{"compound": "La2 Li1 Nb1 O6", "space_group": "#14", "system": "-2.4% biaxial strain in the (001) plane", "method": "SevenNet-0 (machine-learned potential)", "volume [Å³ per atom]": 13.0}
{"compound": "Cs3 Li1 O16 Ti7", "space_group": "#1", "system": "Mg_Li defect, in the growth that favours it most", "method": "r²SCAN with HSE06 band edges", "remark": "further charges may be stable", "formation energy with Fermi level in mid gap [eV]": -2.32}
{"compound": "CaNi8F24", "space_group": "R32", "system": "wavelength: 555, thickness: 200", "method": "r²SCAN, from the optical spectrum", "plasma energy of the free electrons [eV]": 1.76}
{"compound": "TlCdVF6", "space_group": "Imma", "method": "r²SCAN+U", "volume [Å³ per atom]": 15.4}
{"compound": "Cu2 Ge1 La5", "space_group": "#140", "method": "DFT (r2SCAN)", "elastic constant (C11) [GPa]": 69.0, "elastic constant (C12) [GPa]": 39.8, "elastic constant (C13) [GPa]": 32.0, "elastic constant (C33) [GPa]": 60.1, "elastic constant (C44) [GPa]": 16.4, "elastic constant (C66) [GPa]": 16.4}
{"compound": "Ba2 Cu1 Ge2 Si1", "space_group": "#69", "method": "DFT (r2SCAN)", "shear modulus [GPa]": 40.6, "Young's modulus [GPa]": 97.4, "Poisson ratio": 0.20, "density [g/cm³]": 5.40, "hydrostatic bulk modulus [GPa]": 53.7, "universal anisotropy index": 0.17}
{"compound": "Bi4As3Te", "space_group": "Pm", "method": "r²SCAN+rVV10", "volume [Å³ per atom]": 29.2}
{"compound": "cubic PbTe(100) with an orthorhombic SiB₃(100) overlayer", "method": "r²SCAN+rVV10 with HSE06 band edges", "valence offset (film less substrate) [eV]": -1.10, "conduction offset (film less substrate) [eV]": 0.706}
{"compound": "Pt2S3", "space_group": "R-3m", "method": "r²SCAN+rVV10", "shear modulus [GPa]": 39, "Young's modulus [GPa]": 95}
{"compound": "Fe2 Ge1 O5", "space_group": "#63", "method": "r²SCAN+U", "bulk modulus [GPa]": 196}
{"compound": "karrooite (MgTi₂O₅)", "method": "DFT (r2SCAN)", "depth of the self-trapped electron's level [eV]": 0.90, "electron self-trapping energy [eV]": 0.24, "self-trapping energy of an electron on a metal or metalloid [eV]": 0.24}
{"compound": "α-Sm", "method": "optB86b-vdW", "lattice constant a [Å]": 3.599, "lattice constant c [Å]": 25.975, "observed": "a = 3.611, c = 26.22 Å (rhombohedral)"}